Simulation summary

At the r2SCAN+U+rVV10 level, IrCoRbCl₆ (C2) shows a first-neighbor distance r(Ir–Cl) of 2.35 angstrom, a first-neighbor distance r(Co–Cl) of 2.44 angstrom and a first-neighbor distance r(Rb–Cl) of 3.23 angstrom.